First-principles data

Formula  Symmetry  System  Method  Lattice constant a [Å]  Lattice constant b [Å]  Lattice constant c [Å]  Density [g/cm³]  Mean distance to the nearest neighbour [Å]  Shortest distance from Te to its first shell of neighbours [Å]
BaAu₂SiTe₃Se  P1, No. 1  under uniaxial strain of -0.8% in the [100] direction  HSE  6.969  7.124  6.984  6.491  2.578  2.525